| Compound | Space group | Functional | Result |
|---|---|---|---|
| In2TeSe | #160 | PBE+D3(BJ) | unit cell volume (hexagonal axes) 387.0 Å³; number of formula units Z 3 |
| AcRh | P63/mmc | PBEsol | unit cell volume (Z = 2) 104.4 Å³ |
| VTaSi2 | #65 | PET-MAD-S 1.6 (machine-learned potential) | unit cell volume (8 atoms) 114.7 Å³ |
| ZnS2C2O6F6 | #148 | rVV10 | unit cell volume (hexagonal axes) 657.0 Å³; number of formula units Z 3 |
| Pd2AgCu2In | P-6m2 | PBEsol | unit cell volume (6 atoms) 88.75 Å³ |
| Ga2Sn2S5 | Pna21 | revPBE+D3 | unit cell volume 805.3 Å³; number of formula units Z 4 |
| Sc4Zn | #139 | r2SCAN | unit cell volume (Z = 2) 226.6 Å³ |
| AgPtAu6 | #139 | MS0 | unit cell volume 263.7 Å³; number of atoms in the cell 16 |
| ordered Ta0.5Nb0.5C | #6 | r2SCAN | unit cell volume (12 atoms) 145.2 Å³ |
| ScNiSi2 | #63 | PBE | unit cell volume (16 atoms) 229.4 Å³; volume per atom 14.34 Å³ |
| ordered Cs0.25Rb0.25K0.5CdAs | #12 | HSE06 | unit cell volume 774.3 Å³; number of atoms in the cell 24 |
| SrMgSi2P4 | #82 | r2SCAN | unit cell volume (16 atoms) 346.6 Å³ |
| B2 ScRu | #221 | r2SCAN | unit cell volume (Z = 1) 32.58 Å³ |
| Ti5VC3 | #12 | r2SCAN | unit cell volume (Z = 4) 458.6 Å³ |
| cubic Laves phase LaPt2 | - | HSE06 | unit cell volume (24 atoms) 475.5 Å³ |
| Ru3SnC | #221 | r2SCAN | unit cell volume 67.25 Å³; number of formula units Z 1 |
| RuPt4 | I4/m | r2SCAN | unit cell volume 149.1 Å³; number of formula units Z 2; volume per atom 14.91 Å³ |
| CsPdBr3 | #12 | PBEsol | unit cell volume 716.2 Å³; number of formula units Z 4 |
| ordered In0.2Al0.8P | #82 | PBEsol | unit cell volume (20 atoms) 426.4 Å³ |
| Mg2VO4 | #74 | r2SCAN | unit cell volume (Z = 4) 293.4 Å³ |
| Pt2AuCu | #123 | r²SCAN-L | unit cell volume (Z = 1) 61.60 Å³ |
| Li6GeSbSeS | #107 | vdW-DF3-opt2 | unit cell volume (Z = 2) 351.8 Å³; volume per atom 17.59 Å³ |
| O3-LiVO2 | - | optB88-vdW | unit cell volume (hexagonal axes) 104.4 Å³; number of atoms in the cell 12 |
| BaCoInF7 | #15 | PBE+U | unit cell volume (Z = 4) 592.8 Å³ |